DFT (r2SCAN) gives the (102) facet of Sc2PtCuGa4 (space group Amm2) (a half-occupied layer of Sc termination above 2 Ga and, on the other side, a half-occupied layer of Sc termination above Sc and Ga) a mean E_surf of 1.54 J/m2 and a mean surface stress (fxx + fyy)/2 (tension positive) of 1.4 N/m.
r²SCAN+U predicts that CaV2O4 (space group C222_1) has a magnetization M of 0.00 μB per atom.